Computed values

With MACE-MPA-0 (machine-learned potential), we obtain for L12 AlFe3 a cell volume V of 47.39 Å³ and a number of atoms in the cell of 4.

Calculations on vacancy-ordered double perovskite Rb2HfBr6 (Fm-3m, cubic) with r2SCAN+rVV10 yield a unit cell volume of 1180 Å³ and a number of atoms in the cell of 36.

Calculations on WVTe4 (R3m, rhombohedral) with rVV10 yield a unit cell volume (hexagonal axes) of 480.3 Å³ and a number of formula units Z of 3.

With r2SCAN+U, we obtain for MgFeF6 (P-1) a volume of the unit cell of 95.92 Å³ and a number of formula units Z of 1.

With r2SCAN+rVV10, we obtain for Ca3AsCl3 (Pm-3m, cubic) a cell volume of 186.8 Å³ and a number of formula units Z of 1.

With r2SCAN meta-GGA, we obtain for vacancy-ordered double perovskite cesium hexabromotellurate a unit cell volume of 1353 Å³, a number of formula units Z of 4 and a volume per atom of 37.59 Å³.

With DFT (PBEsol), we obtain for KLi2Sb (R3m, rhombohedral) a unit-cell volume (hexagonal axes) of 352.9 Å³ and a number of atoms in the cell of 12.

Calculations on CaCu2SiS4 (Pmn2_1, orthorhombic) with r2SCAN meta-GGA yield a cell volume of 317.6 Å³, a number of formula units Z of 2 and a volume per atom of 19.85 Å³.

With LAK, we obtain for LN (LiNbO3) (P4mm, tetragonal) a cell volume V of 65.67 Å³ and a number of formula units Z of 1.

With r2SCAN meta-GGA, we obtain for Ca4Bi4O8IBr3 (Cm, monoclinic) a cell volume V of 817.5 Å³ and a number of atoms in the cell of 40.

Calculations on CuZn3O4 (P3m1, trigonal) with DFT (PBE) yield a unit-cell volume of 98.05 Å³ and a number of formula units Z of 1.

With r2SCAN+U, we obtain for Sr3Ti2TcO9 (C2/m, monoclinic) a cell volume V of 726.0 Å³ and a number of atoms in the cell of 60.

Calculations on scheelite-type strontium molybdate(VI) (I4_1/a, tetragonal) with SevenNet-l3i5 (machine-learned potential) yield a volume of the conventional unit cell of 367.2 Å³ and a number of formula units Z of 4.

With SevenNet-l3i5 (machine-learned potential), we obtain for CoCu (R-3m, rhombohedral) a unit cell volume (hexagonal axes, 6 atoms) of 68.80 Å³.

With SevenNet-0 (machine-learned potential), we obtain for BiSb (R3m) a volume of the conventional unit cell (hexagonal axes) of 204.6 Å³ and a number of atoms in the cell of 6.

Calculations on PtIr3Ge4 (Pm, monoclinic) with PET-OMat-S (machine-learned potential) yield a unit-cell volume of 129.6 Å³ and a number of formula units Z of 1.

Calculations on Ba3MgAg2 (P4/mmm, tetragonal) with PET-MAD-S 1.6 (machine-learned potential) yield a volume of the unit cell (Z = 1) of 214.1 Å³.

Calculations on Hf2TiN3 (C2/m, monoclinic) with DFT (PBE) yield a unit cell volume of 266.7 Å³ and a number of formula units Z of 4.

Calculations on Co2Si3 (P-4c2, tetragonal) with DFT-LDA yield a unit-cell volume (Z = 4) of 231.6 Å³.

With r2SCAN meta-GGA, we obtain for ZrNb (Pm-3m, cubic) a volume of the unit cell of 41.48 Å³ and a number of atoms in the cell of 2.

Calculations on MgZrIrIn (F-43m, cubic) with MACE-MPA-0 (machine-learned potential) yield a unit cell volume of 291.0 Å³ and a number of formula units Z of 4.

With r2SCAN meta-GGA, we obtain for FePS (P21/c) a volume of the unit cell (Z = 4) of 156.1 Å³.

With r2SCAN meta-GGA, we obtain for CeNiAl (P-62m, hexagonal) a cell volume of 164.2 Å³ and a number of atoms in the cell of 9.

Calculations on CsNa2F3 (Immm) with AM05 yield a unit cell volume of 215.2 Å³ and a number of atoms in the cell of 12.